{"compound": "amorphous Hf53Zr26Al13Ba8 oxynitride with 28% N", "method": "r2SCAN+rVV10", "remark": "a learned potential made the glass", "mass per unit volume [g/cm3]": 7.474, "elastic modulus (E) [GPa]": 141.612, "mean cation coordination number": 5.960, "average bond distance [Å]": 2.176, "ΔEf [eV per atom]": -3.023}
{"compound": "Hg3S2Se", "space_group": "Immm", "method": "DFT-PBEsol", "crystal density [g/cm3]": 9.764, "mean NN distance [Å]": 2.715, "unit-cell parameter a [Å]": 3.884, "b-axis length [Å]": 5.579, "unit cell dimension c [Å]": 11.70, "average distance from the Hg site to its 6 nearest neighbors [Å]": 2.765}
{"compound": "strontium iridium silicide (Sr₂IrSi)", "space_group": "Pnma", "method": "DFT-r2SCAN", "crystal density [g/cm3]": 5.91, "energy relative to competing phases [meV/atom]": 53, "DOS at the Fermi level [per eV per atom]": 0.45}
{"compound": "YAg6Zn6", "space_group": "Immm", "method": "DFT-r2SCAN", "crystal density [g/cm3]": 8.69, "energy relative to competing phases [meV/atom]": 5, "cohesive energy (E_coh) [eV per atom]": 2.49, "DOS at the Fermi level [per eV per atom]": 0.35}
{"compound": "Se₈₅Si₁₅ glass", "method": "r2SCAN+rVV10", "remark": "a learned potential made the glass", "volumetric mass density [g/cm3]": 3.79}
{"compound": "zirconium germanide (ZrGe)", "space_group": "Cmcm", "method": "DFT-r2SCAN", "crystal density [g/cm3]": 7.25, "cohesive energy (E_coh) [eV per atom]": 5.65, "DOS at the Fermi level [per eV per atom]": 0.293}
{"compound": "osbornite (NTi)", "method": "DFT-r2SCAN", "crystal density [g/cm3]": 5.42, "energy relative to competing phases [meV/atom]": -67, "cohesive energy (E_coh) [eV per atom]": 6.68, "DOS at the Fermi level [per eV per atom]": 0.41, "measured": "density = 5.29 g/cm³, cohesive energy = 6.63 eV per atom (cubic, atomization energy from thermochemical data at 298 K)"}
{"compound": "Se₅₈As₃₁Te₁₁ glass", "method": "r2SCAN+rVV10", "remark": "a learned potential made the glass", "volumetric mass density [g/cm3]": 4.58}